First-principles data

r2SCAN+rVV10 predicts that Mg2VN3 (Cmc21) has a cell volume of 285.8 Å³ and a number of formula units Z of 4.
BLYP gives tetragonal Li₂AgSO₄F (#111) a cell volume of 115.6 Å³, a number of formula units Z of 1 and a volume per atom of 12.84 Å³.
PET-OMat-S (machine-learned potential) predicts that orthorhombic YCdAl (#63) has a cell volume of 275.4 Å³ and a number of atoms in the cell of 12.
r2SCAN predicts that hexagonal MoAlB₄ (#191) has a cell volume of 51.48 Å³ and a number of atoms in the cell of 6.
GFN1-xTB (tight binding) predicts that hexagonal SiGe (#194) has a cell volume of 185.2 Å³ and a number of formula units Z of 4.
vdW-DF-cx predicts that monoclinic Ba₃CdFe₂O₆ (#12) has a cell volume (24 atoms) of 378.9 Å³.
r2SCAN gives monoclinic NaZnInTe₃ (#4) a cell volume (Z = 2) of 419.9 Å³.
PBE predicts that AlB2-type MoB₂ has a cell volume of 26.40 Å³ and a number of atoms in the cell of 3.
r2SCAN predicts that trigonal Bi₂ScO₆ (#150) has a cell volume (27 atoms) of 362.6 Å³.
r2SCAN gives tetragonal Co₂Pt (#139) a cell volume of 76.08 Å³ and a number of formula units Z of 2.
r2SCAN predicts that tetragonal W₃Si₄ (#139) has a cell volume (14 atoms) of 192.4 Å³.
r2SCAN+rVV10 predicts that alpha-Be₃N₂ has a cell volume of 532.8 Å³ and a number of formula units Z of 16.
r2SCAN+D3(BJ) predicts that orthorhombic SrSiAsP (#24) has a cell volume of 379.3 Å³ and a number of atoms in the cell of 16.
HSE06 predicts that tetragonal Li₂ZnSiTe₄ (#82) has a cell volume (16 atoms) of 469.3 Å³ and a volume per atom of 29.33 Å³.
vdW-DF2 gives tetragonal Ti₄PdCu (#97) a cell volume of 205.4 Å³, a number of formula units Z of 2 and a volume per atom of 17.11 Å³.
PET-MAD-S 1.6 (machine-learned potential) gives Cd2Zn2SeS3 (C2) a cell volume (16 atoms) of 368.5 Å³ and a volume per atom of 23.03 Å³.
PBEsol gives monoclinic La₃Au₂Ga₂ (#12) a cell volume (14 atoms) of 358.5 Å³.
r2SCAN gives tetragonal Cs₂BiF₅ (#107) a cell volume (16 atoms) of 389.0 Å³.
r2SCAN predicts that zincblende MgS has a cell volume of 181.5 Å³, a number of formula units Z of 4 and a volume per atom of 22.69 Å³.
SevenNet-0 (machine-learned potential) predicts that monoclinic Au₂Cu (#12) has a cell volume of 96.44 Å³ and a number of atoms in the cell of 6.
PBEsol predicts that Sn2GeSi (R-3m) has a cell volume (hexagonal axes) of 665.7 Å³ and a number of atoms in the cell of 24.
r2SCAN+U gives hexagonal Cs₂NaFeF₆ a cell volume (hexagonal axes) of 1032 Å³ and a number of atoms in the cell of 60.
PET-OMat-S (machine-learned potential) gives CaYRh2 (P4/mmm) a cell volume (4 atoms) of 81.05 Å³.
PBEsol predicts that L10 MnPd (#123) (remark: not the ground state) has a cell volume of 28.99 Å³, a number of atoms in the cell of 2 and a volume per atom of 14.50 Å³.
r2SCAN+rVV10 predicts that YBr3 (R-3) has a cell volume (hexagonal axes) of 821.0 Å³ and a number of formula units Z of 6.
PBE predicts that orthorhombic KScPb₂O₆ (#38) has a cell volume of 320.5 Å³, a number of formula units Z of 2 and a volume per atom of 16.02 Å³.
MACE-MPA-0 (machine-learned potential) gives rhombohedral Zr₂IrCo (#166) a cell volume (hexagonal axes) of 209.7 Å³ and a number of atoms in the cell of 12.
r2SCAN predicts that cubic Ra₂GdAmO₆ (#225) has a cell volume (Z = 4) of 682.0 Å³ and a volume per atom of 17.05 Å³.
HISS gives monoclinic Pd₃PtSi₄ (#6) a cell volume (8 atoms) of 116.4 Å³.
rVV10 predicts that triclinic C₁₂H₁₀AgN₁₂ (#2) has a cell volume of 393.7 Å³ and a number of formula units Z of 1.
vdW-DF2 predicts that NaAlTe2 (P-3m1) has a cell volume of 118.3 Å³ and a number of atoms in the cell of 4.
SevenNet-0 (machine-learned potential) predicts that tetragonal BaLa₄Y₄ (#139) has a cell volume of 669.8 Å³, a number of formula units Z of 2 and a volume per atom of 37.21 Å³.